First-principles data

When Mg2STe [P3m1, trigonal] is calculated with PBEsol, the unit cell volume is 330.7 Å³ and the number of formula units Z is 3.
When NbRuTe4 [Pmn21] is calculated with r²SCAN+rVV10, the unit cell volume (Z = 4) is 621.4 Å³.